We ran r2SCAN on Zr3ON in No. 148 and found that its unit-cell volume (hexagonal axes, Z = 6) is 432.7 Å³ and its volume per atom is 14.42 Å³.
When InGa5AlAs7 in No. 160 is calculated with r2SCAN, the unit-cell volume (hexagonal axes) is 989.3 Å³ and the number of atoms in the cell is 42.
We ran PBEsol on Tl3VSe2S2 in Fmm2 and found that its unit-cell volume is 862.2 Å³ and its number of atoms in the cell is 32.
When Zr2Nb3C2N3 in No. 107 is calculated with PET-MAD-S 1.6 (machine-learned potential), the unit-cell volume is 232.8 Å³ and the number of formula units Z is 2.
We ran r²SCAN+rVV10 on TaNiPt2 in I4/mmm and found that its unit-cell volume (Z = 2) is 114.7 Å³.
We ran r²SCAN+rVV10 on Hg3ZnS4 in No. 121 and found that its unit-cell volume is 381.3 Å³ and its number of formula units Z is 2.
We ran r2SCAN on Zr6GaZn in No. 187 and found that its unit-cell volume is 164.9 Å³ and its number of atoms in the cell is 8.
We ran SevenNet-0 (machine-learned potential) on BiO2 in C2/c and found that its unit-cell volume (24 atoms) is 359.0 Å³.
We ran MACE-MPA-0 (machine-learned potential) on InAlN2 in No. 156 and found that its unit-cell volume is 52.61 Å³ and its number of formula units Z is 1.
When K3Ti2F9 in No. 8 is calculated with r²SCAN+U, the unit-cell volume (Z = 2) is 439.3 Å³ and the volume per atom is 15.69 Å³.
We ran PBE on TiNi2Zn in No. 47 and found that its unit-cell volume (Z = 1) is 51.76 Å³.
When TlCuFe2O4 in No. 42 is calculated with r²SCAN+rVV10, the unit-cell volume is 513.3 Å³, the number of atoms in the cell is 32 and the volume per atom is 16.04 Å³.
When CoNi4Si10 in No. 12 is calculated with PBEsol, the unit-cell volume is 385.3 Å³, the number of formula units Z is 2 and the volume per atom is 12.84 Å³.
We ran HSE06 on Ga2Al2Te5Se in No. 1 and found that its unit-cell volume is 309.3 Å³ and its number of atoms in the cell is 10.
We ran PET-MAD-S 1.6 (machine-learned potential) on Nowotny–Juza LiZnN and found that its unit-cell volume (Z = 4) is 115.6 Å³.
When TiVO4 in No. 30 is calculated with r2SCAN, the unit-cell volume (Z = 2) is 119.5 Å³.
We ran r2SCAN on W in Im-3m and found that its unit-cell volume is 31.82 Å³ and its number of atoms in the cell is 2.
We ran rev-vdW-DF2 on SnV2Te3Se3 in No. 156 and found that its unit-cell volume is 223.0 Å³ and its number of formula units Z is 1.
When VHf in No. 221 is calculated with SCAN (remark: not the ground state; doubtful), the unit-cell volume is 36.89 Å³ and the number of formula units Z is 1.
When MgGaCl3 in No. 167 is calculated with r2SCAN, the unit-cell volume (hexagonal axes, Z = 6) is 704.4 Å³.
When Sr2Cu2TiSe5 in No. 12 is calculated with PBEsol, the unit-cell volume (Z = 2) is 438.3 Å³.
We ran r²SCAN+rVV10 on C3H10Br3HgN in No. 14 and found that its unit-cell volume is 985.0 Å³ and its number of atoms in the cell is 72.
We ran PET-MAD-S 1.6 (machine-learned potential) on CdP2O6 in No. 162 and found that its unit-cell volume (Z = 1) is 87.45 Å³.
When chalcopyrite InGaP2 is calculated with r²SCAN+rVV10, the unit-cell volume is 361.8 Å³ and the number of formula units Z is 4.
We ran PBEsol on TlBiTe2 in C2/m and found that its unit-cell volume is 270.1 Å³ and its number of formula units Z is 2.
We ran LDA on AlN in No. 194 and found that its unit-cell volume (Z = 2) is 59.14 Å³.
We ran LDA on Zr2AgIn in No. 123 and found that its unit-cell volume (Z = 1) is 78.52 Å³ and its volume per atom is 19.63 Å³.
When AgHg2InSe2S2 in No. 1 is calculated with r2SCAN, the unit-cell volume (Z = 2) is 432.3 Å³.
When HfVNb2N4 in No. 10 is calculated with PBEsol, the unit-cell volume is 82.11 Å³ and the number of formula units Z is 1.
We ran SevenNet-0 (machine-learned potential) on Sn2GeSi4 in No. 160 and found that its unit-cell volume (hexagonal axes) is 1025 Å³ and its number of atoms in the cell is 42.
When LiSiNO in No. 59 is calculated with BLYP, the unit-cell volume (8 atoms) is 65.24 Å³ and the volume per atom is 8.155 Å³.
When LiHgCdInS4 in P-1 is calculated with HSE06+D3, the unit-cell volume (Z = 2) is 360.0 Å³ and the volume per atom is 22.50 Å³.